r²SCAN gives chalcopyrite BeCN₂ a heat of formation of -0.5 eV per atom.

r²SCAN gives Li₂Ba₄Bi₃ in I4/mmm a ρ of 5.98 g/cm^3, an E_hull (compound itself excluded from the hull) of 18 meV per atom, a cohesive energy Ec of 3.03 eV per atom and a total DOS at the Fermi energy of 0.17 per eV per atom.

r²SCAN+rVV10 gives magnesium thiocyanate (Mg(SCN)₂) in C2/m a magnetization M of 0.0 μB/atom.

DFT-LDA predicts that Al2PSb in R3m (on the lattice of Al2PAs) has a density of states N(E) averaged over approximately EF ± 0.2 eV of 0.070 states/eV per atom.

vdW-DF-C09 predicts that PbHgO2 in R-3m has a V/N of 20 Å³/atom.

r²SCAN+U gives Li₂CoBr₄ in Cmmm a magnetization M of 0.0 μB/atom.

r²SCAN predicts that CsF₅ in Imm2 has a heat of formation of -1.0 eV per atom.

PET-MAD-S 1.6 (machine-learned potential) predicts that 2H-copper gallium oxide in P6₃/mmc has a lattice thermal conductivity at 300 K, averaged over x, y and z of 23.21 W m-1 K-1, a lattice thermal conductivity perpendicular to the c axis at 300 K of 19.60 W m-1 K-1, a c-axis lattice thermal conductivity at 300 K of 30.43 W m-1 K-1 and an orientation-averaged phonon thermal conductivity at 300 K for isotopically pure material of 23.61 W m-1 K-1.